Simulation summary

At the SevenNet-l3i5 (machine-learned potential) level, PbSnZr2O6 (P4/mmm, No. 123) shows a unit cell volume (Z = 1) of 148.5 Å³.
At the MACE-MPA-0 (machine-learned potential) level, ordered Hf0.5Zr0.5N (Amm2, No. 38) shows a unit cell volume (8 atoms) of 95.65 Å³.
At the r²SCAN+rVV10 level, double perovskite Sr2CrOsO6 (Fm-3m, No. 225) shows a unit cell volume of 470.4 Å³ and a number of formula units Z of 4.
According to PET-MAD-S 1.6 (machine-learned potential), Hf2Zr3C2N3 (Immm, No. 71) has a unit cell volume of 246.6 Å³ and a number of atoms in the cell of 20.
At the DFT (r2SCAN) level, Ho2O2(CN2) (P-3m1) shows a unit cell volume (7 atoms) of 95.27 Å³ and a volume per atom of 13.61 Å³.
According to r²SCAN+rVV10, SrPd3Bi3 (P6_3/m, No. 176) has a unit cell volume of 349.7 Å³ and a number of atoms in the cell of 14.
According to DFT (r2SCAN), LaPdZnGe2 (I-4m2, No. 119) has a unit cell volume of 193.4 Å³ and a number of formula units Z of 2.
At the DFT (PBEsol) level, SrPd2Pt2Ag (Imm2, No. 44) shows a unit cell volume (Z = 2) of 215.4 Å³.
At the DFT-LDA level, TiNbMo4 (F-43m) shows a unit cell volume of 388.6 Å³ and a number of atoms in the cell of 24.
According to PET-OMAD-S (machine-learned potential), TiW3S6Se2 (R-3m, No. 166) has a unit cell volume (hexagonal axes, Z = 3) of 641.4 Å³.
At the r²SCAN+D3(BJ)+SOC level, In2Al2PAs3 (Cm) shows a unit cell volume of 391.3 Å³, a number of formula units Z of 2 and a volume per atom of 24.45 Å³.
At the DFT (r2SCAN) level, Ru2SiB2 (I4/mmm) shows a unit cell volume (Z = 2) of 103.3 Å³.